DFT results

Cr₃CAs (Cmcm, orthorhombic) by DFT-r2SCAN -> elastic shear modulus 81.6 GPa, Young modulus 197 GPa, Poisson's ratio (μ) 0.20, ρ 6.41 g/cm^3, B 109 GPa, universal anisotropy index A^U 0.26
scheelite-type CaSeO₄, O-site vacancy (VO) by DD-RSH-CAM (remark: further charges may be stable) -> (0/2+) thermodynamic transition level above the valence band edge 3.24 eV, (0/2+) thermodynamic transition level below the conduction band edge 4.88 eV
Ba₂GeP₂ (P2₁/c, monoclinic), substitutional C impurity at the P site (CP), on the 4e position, fractional coordinates 0.24, 0.6, 0.66 by r2SCAN+rVV10 with HSE06 band edges -> (0/1+) thermodynamic transition level above the valence band edge 0.24 eV, (0/1+) thermodynamic transition level below the conduction band edge 0.70 eV, (1−/0) thermodynamic transition level above the valence band edge 0.48 eV, (1−/0) thermodynamic transition level below the conduction band edge 0.46 eV
Zn₂HgS₃ (Cc, monoclinic), temperature: 300 by DFT-HSE06 -> κL,c (300 K, BTE, HSE06) 3.48 W/mK
TiYSi₃ (P6₃/mmc, hexagonal) by DFT-r2SCAN -> elastic shear modulus 65.9 GPa, Young modulus 165 GPa, Poisson's ratio (μ) 0.25, ρ 4.06 g/cm^3, B 110 GPa, universal anisotropy index A^U 0.08
Ru5Al4Ge (P4/mmm) by DFT-r2SCAN -> absorptive part ε2 of the complex permittivity for 633 nm light 4.0
AgZr₂Ge₂ (P4/mbm, tetragonal) by DFT-r2SCAN -> reflectance at 450 nm 47 %, reflectance at 550 nm 47 %, reflectance at 633 nm 46 %, reflectance at 650 nm 46 %
Sc₂Te₃ (Fddd, orthorhombic), Sc self-interstitial (Scᵢ) by r2SCAN+rVV10 with HSE06 band edges (remark: further charges may be stable) -> (2+/3+) thermodynamic transition level above the valence band edge 0.51 eV, (2+/3+) thermodynamic transition level below the conduction band edge 0.09 eV, (1+/2+) thermodynamic transition level above the valence band edge 0.56 eV, (1+/2+) thermodynamic transition level below the conduction band edge 0.04 eV, (0/1+) thermodynamic transition level above the valence band edge 0.59 eV, (0/1+) thermodynamic transition level below the conduction band edge 0.01 eV
Fe₇PdPt₄ (P1̄, triclinic) by DFT-PBEsol -> atomic volume 13 Å³ per atom
Ga2TeSe2 (Cc) by r2SCAN+rVV10 -> mean energy of the filled tellurium 5p states measured from the valence band edge -2.38 eV, number of electrons in occupied 4p states per Se atom 4.4, mean energy of the filled selenium 4p states measured from the valence band edge -3.78 eV
SnW₃ (Pm3̄n, cubic) by DFT-r2SCAN -> lowest zone-center optical phonon frequency (negative if imaginary) 81.24 cm^-1
Rh7IrPt4 (P-3m1) by DFT-r2SCAN -> ρ × λ (worst axis) 7.40 ×10⁻¹⁶ Ω m², transport spin polarization Pt -1 %
O3-VNaS₂ by DFT-r2SCAN (remark: may be too low, without LO-TO splitting) -> frequency of the highest phonon mode 368 cm^-1
Ir₂Ba₃Si₄ (C2/m, monoclinic) by DFT-r2SCAN -> plasma energy 2.69 eV, root mean square (RMS) electron velocity on the Fermi surface 3.11 ×10⁵ m/s, ρ·λ 23.1 ×10⁻¹⁶ Ω m², minimum plasma frequency 1.67 eV, ħω_p (max) 3.42 eV, ρλ product along the best axis 15.7 ×10⁻¹⁶ Ω m²
AuPt₆Ni₃B (Cmcm, orthorhombic) by DFT-r2SCAN -> ρ 16.89 g/cm^3, cohesive energy 5.28 eV/atom, density of states at the Fermi energy 0.691 per eV per atom
SrO, O vacancy (V_O) diffusion, rock-salt, q=+2 by CCSD(T) embedded in RPA+ (remark: not checked against measurements) -> migration energy for a nearest-neighbour jump of 3.65 Å 1.70 eV
YSc3Ni4 (R-3m) by DFT-r2SCAN -> atomic volume 17 Å³ per atom
Hf6CuP2 (P-62m) by DFT-r2SCAN -> color coordinate L* 77, a* value 1, CIELAB b* 2, CIELAB chroma C* 2
ZrInSe₂ (P3̄m1, trigonal) by r2SCAN+rVV10 -> unscreened Drude plasma frequency ħω_p 3.83 eV, smallest principal value of unscreened ħω_p 2.85 eV, first (lowest) plasmon energy 15.45 eV, total solar absorptance of an opaque surface 59 %, daylight transmission at 10 nm thickness 37 %, bandwidth of hyperbolic dispersion 0.00 eV
Y₅BaP₄ (P3̄m1, trigonal) by r2SCAN+rVV10 -> ρ 4.25 g/cm^3, formation energy ΔEcp relative to the most competing phases 43 meV per atom, cohesive energy 5.29 eV/atom, density of states at the Fermi energy 0.33 per eV per atom
Pt₃Te₂ (C2/c, monoclinic) by DFT-r2SCAN -> color coordinate L* 79, a* value 1, CIELAB b* 4, CIELAB chroma C* 4
InBiTeO₆ (P3̄1c, trigonal) by DFT-r2SCAN -> rms displacement of O along c at 298 K 0.094 Å, rms displacement of O perpendicular to c at 298 K 0.086 Å
MgPd4Pt4 (I4/mmm) by DFT-r2SCAN -> color coordinate L* 87, a* value 2, CIELAB b* 5, CIELAB chroma C* 5
LaPbRbBr₆ (P3̄1c, trigonal) by r2SCAN+rVV10 -> number of electrons in occupied 4p states per Rb atom 6.0, mean energy of the filled rubidium 4p states measured from the valence band edge -9.15 eV, number of electrons in occupied 6s states per Pb atom 2.0, mean energy of the filled lead 6s states measured from the valence band edge -5.97 eV, number of electrons in occupied 6p states per Pb atom 1.3, number of electrons in occupied 5d states per La atom 1.6